Computed values

Formula & Space group & Case & Functional & Remark & Result \\
\hline
V$_{2}$ZnO$_{6}$ & Pbcn & interstitial Zn & r2SCAN with HSE06 band edges & - & zero-phonon line energy E$_{ZPL}$ for capture of a hole by the defect with charge +1 2.81 eV; Franck–Condon relaxation energy on hole trapping by the +1 charge state 0.45 eV; mean phonon energy E$_{ph}$ for capture of a hole by the +1 charge state 76 meV; lower bound on the electron–phonon coupling strength (Huang–Rhys S) for hole capture at defect charge +1 5.9; classical hole capture barrier (q = +1) 3.10 eV; PL band maximum ħω_max for radiative capture of a VBM hole in charge state +1 2.36 eV \\
trigonal YOF & - & interstitial Y & DD-RSH-CAM & - & zero-phonon line energy E$_{ZPL}$ for capture of a hole by the defect with charge +2 5.66 eV; Franck–Condon relaxation energy on hole trapping by the +2 charge state 1.11 eV; mean phonon energy E$_{ph}$ for capture of a hole by the +2 charge state 61 meV; lower bound on the electron–phonon coupling strength (Huang–Rhys S) for hole capture at defect charge +2 18.1; classical hole capture barrier (q = +2) 4.66 eV; PL band maximum ħω_max for radiative capture of a VBM hole in charge state +2 4.55 eV \\
Ca3SbBO3 & P63/mmc & Tm on Ca's site, site 2b at 0 0 0.25 & r2SCAN with HSE06 band edges & further charges may be stable & zero-phonon line energy E$_{ZPL}$ for capture of a hole by the defect with charge 0 2.54 eV; Franck–Condon relaxation energy on hole trapping by the 0 charge state 0.34 eV; mean phonon energy E$_{ph}$ for capture of a hole by the 0 charge state 53 meV; lower bound on the electron–phonon coupling strength (Huang–Rhys S) for hole capture at defect charge 0 6.3; classical hole capture barrier (q = 0) 3.57 eV; PL band maximum ħω_max for radiative capture of a VBM hole in charge state 0 2.20 eV \\
Zn$_{4}$O$_{9}$As$_{2}$ & P2$_{1}$/c & interstitial O & r2SCAN with HSE06 band edges & - & ZPL position for electron capture by a center of charge -1 1.43 eV; Franck-Condon shift d$_{FC}$ for capture of an electron by a center of charge -1 1.12 eV; average phonon energy ⟨ħω⟩ for electron trapping at a defect of charge -1 59 meV; Huang–Rhys factor (lower bound) for electron capture in the -1 charge state 19.1; classical CC-diagram barrier to nonradiative electron trapping by a defect of charge -1 0.02 eV \\